First-principles data

Formula & Symmetry & System & Method & Remark & Result \\
\hline
tetragonal BaRuPF & P4/nmm, no. 129 & - & PBEsol & - & formation energy per atom -2.05 eV atom⁻¹ \\
orthorhombic Ca$_2$FeO$_4$ & Cmce, no. 64 & - & r²SCAN+U & - & average Bader volume of Ca 11.7 Å^3; average Bader volume of Fe 6.5 Å^3; average Bader volume of O 13.4 Å^3 \\
BiSc$_2$NaO$_6$ & R3 & external pressure of 4 GPa & PBEsol & without LO-TO splitting & highest optical phonon frequency at Γ 665 cm⁻¹ \\
SrPdTe & P-6m2 & (11-20) surface, 9.2 Å film & sX-LDA & doubtful: this k-mesh is coarse for a metal & surface electron affinity (EA) 3.26 eV \\
hexagonal Ti$_3$Mo$_3$Ge$_2$Si & P$\bar{6}$2m, no. 189 & +2% uniaxial strain along [0001] & LAK & - & density of states within about 0.2 eV of the Fermi energy 0.815 states/eV per atom; energy relative to the unstrained structure 3.509 meV atom⁻¹; σ (uniaxial, tension positive) 3.680 GPa \\
monoclinic BaPt(SO$_4$)$_2$ & C2/m, no. 12 & - & r2SCAN & - & bandgap pressure coefficient α$_P$ -21.7 meV/GPa; calculated band-gap deformation potential dE_g/d ln V 0.46 eV; calculated hydrostatic deformation potential of the lowest direct gap (dE/d ln V) 0.44 eV; bulk modulus B 21.2 GPa \\
monoclinic Sr$_2$AgAuO$_4$ & C2/m, no. 12 & - & r²SCAN + spin-orbit coupling & - & Seebeck coefficient at zero doping and 900 K with 1/τ(E) ∝ DOS(E) -251 uV/K \\
triclinic LiMn(CO$_3$)$_2$ & P$\bar{1}$, no. 2 & - & HSE06 & - & calculated bandgap energy 2.98 eV \\
Hf4AlGe & P4/mcc & - & r2SCAN & - & plasma frequency 3.36 eV; Fermi-surface rms average of v$_F$ 3.74 ×10⁵ m/s; product of resistivity and mean free path 17.5 ×10⁻¹⁶ Ω m²; lowest free-carrier plasma energy 2.91 eV; max. plasma freq. 4.12 eV; ρ$_{0λ}$ along the best axis 11.4 ×10⁻¹⁶ Ω m² \\
orthorhombic CaGdTiTaO$_7$ & Imma, no. 74 & - & Meep, on r²SCAN with the gap of HSE06 & - & wire-grid PER at 193 nm 34.8 dB \\
rhombohedral InAlSb$_2$ & R3m, no. 160 & - & r²SCAN+rVV10 & - & In-projected mean phonon frequency 120 cm⁻¹; Al-projected mean phonon frequency 264 cm⁻¹; Sb-projected mean phonon frequency 122 cm⁻¹ \\
BaCu2Ga2 & I4/mmm & - & r2SCAN & - & number of 4p electrons per gallium atom in filled states 2.7; DOS-weighted average of E − E$_F$ over occupied Ga 4p states -2.28 eV \\
monoclinic NaLiCo$_2$Cl$_6$ & C2/c, no. 15 & - & r²SCAN+U+rVV10 & - & average Bader charge of Na 0.88 e; average Bader charge of Li 0.92 e; average Bader charge of Co 1.24 e; average Bader charge of Cl -0.71 e \\
YCuZnP2 & P3m1 & - & r2SCAN & - & high-frequency edge of the phonon DOS 355 cm⁻¹; frequency of the uppermost LO branch as q → 0 349 cm⁻¹; ⟨ω$_{ph}$⟩ 193 cm⁻¹; Debye temperature θ$_D$ from the average phonon frequency 371 K; largest phonon band gap 37 cm⁻¹; zero-point vibrational energy 35.9 meV atom⁻¹ \\
BaPbIn2I6 & R3 & - & r²SCAN+rVV10 & - & calculated spin-orbit-corrected direct band-gap energy 1.87 eV \\
trigonal GaAl$_2$PAs$_2$ & P3m1, no. 156 & at 2 GPa & PBEsol+D3(BJ) & - & mean atomic volume 21.3 Å³ per atom \\
monoclinic Cs$_2$NaPO$_4$ & P2$_1$/m, no. 11 & - & r²SCAN + spin-orbit coupling & - & valence-band spin-splitting energy 0.00 meV; valence-band linear Rashba/Dresselhaus spin-splitting coefficient 0.00 eV Å; spin splitting Δ$_{CB}$ 0.00 meV; spin-splitting coefficient α for conduction electrons 0.00 eV Å \\
monoclinic C$_4$H$_6$O$_2$ & P2$_1$/c, no. 14 & - & evGW0@r²SCAN & - & calculated bandgap energy 9.26 eV \\
tetragonal LaEu$_3$Fe$_4$C$_4$ & I4mm, no. 107 & - & PBEsol & - & density ρ 7.516 g/cm^3; mean NN distance 2.232 Å; a-axis lattice constant 4.814 Å; unit-cell parameter c 16.52 Å; ⟨d⟩ from the Eu site to its 13 NNs 3.092 Å \\
hexagonal SrNiSb & P$\bar{6}$m2, no. 187 & - & r²SCAN+rVV10 & - & density of states at the Fermi level with spin-orbit coupling 0.68 per eV per atom \\
rhombohedral ScV$_2$Fe$_9$ & R$\bar{3}$m, no. 166 & - & r2SCAN & - & Sc 3d projected DOS at the Fermi level (states/eV per Sc atom) 0.19; V 3d projected DOS at the Fermi level (states/eV per V atom) 1.12; Fe 3d projected DOS at the Fermi level (states/eV per Fe atom) 0.37 \\
Zn2TeSe & I-42d & - & r²SCAN+rVV10 with HSE06 band edges & - & p-type Fermi-level pinning energy relative to the valence band maximum -0.48 eV; depth of the n-type pinning level below E$_C$ 0.21 eV \\
orthorhombic CaPtZnGa$_2$ & Imm2, no. 44 & - & r2SCAN & - & reflectivity at 450 nm 61 %; reflectivity at 550 nm 70 %; reflectivity at 633 nm 68 %; reflectivity at 650 nm 68 % \\
hexagonal dysprosium(III) hydroxide & - & holes & HSE06 & - & thermopower S with 1e+18 carriers/cm³ at 300 K 526 uV/K; thermopower S with 1e+19 carriers/cm³ at 300 K 330 uV/K; thermopower S with 1e+20 carriers/cm³ at 300 K 150 uV/K; thermopower S with 1e+21 carriers/cm³ at 300 K 57 uV/K \\
Mg3PdO2(BO3)2 & C2/m & at 600 K & r2SCAN & - & median heat-carrier speed in the least thermally conductive direction 3.2 km s⁻¹; median lifetime of phonons carrying heat along the worst-conducting direction 8.8 ps \\
orthorhombic Sc$_4$As$_3$Te & Cmmm, no. 65 & - & r²SCAN+rVV10 & - & formation energy per atom -1.56 eV atom⁻¹ \\
TiCuGa & Cmcm & - & r2SCAN & - & number of 3d electrons per titanium atom in filled states 3.0; DOS-weighted average of E − E$_F$ over occupied Ti 3d states -1.75 eV; number of 3d electrons per copper atom in filled states 9.7; DOS-weighted average of E − E$_F$ over occupied Cu 3d states -3.80 eV; number of 4s electrons per gallium atom in filled states 1.2; DOS-weighted average of E − E$_F$ over occupied Ga 4s states -7.20 eV \\
monoclinic Ag$_2$CdSiTe$_3$Se & Cm, no. 8 & at 300 K & r²SCAN+rVV10 & - & wavenumber below which vibrational modes carry 50% of the heat current 20 cm⁻¹; wavenumber below which vibrational modes carry 90% of the heat current 78 cm⁻¹ \\
monolayer WSe2 on Os(0001) & - & - & r²SCAN+rVV10 & - & ideal work of separation (unrelaxed) 1.122 J/m2; height of the monolayer above the substrate surface 2.528 Å; work function Φ of the contact 5.464 eV; vacuum-level shift ΔE$_{vac}$ upon sheet adsorption -1.135 eV \\
orthorhombic barium pyroborate & Immm, no. 71 & - & r2SCAN & - & m$_e$* 0.58 m_e \\
monoclinic C$_{10}$H$_{12}$N$_2$ & P2$_1$/c, no. 14 & - & r²SCAN+rVV10 & - & electron effective mass m$_e$* at 5° to [10$\bar{1}$] 1.0 m_e; electron effective mass at 27° from the normal to the bc plane 2.2 m_e; electron effective mass along the b axis 2.4 m_e \\
tetragonal HfAuGe$_2$ & P4/nmm, no. 129 & - & r2SCAN & - & absorption cross section per unit volume of a small sphere in water from 400 to 700 nm 12 μm²/μm³; absorption cross section per unit volume of a small sphere in water from 700 to 1350 nm 4.0 μm²/μm³ \\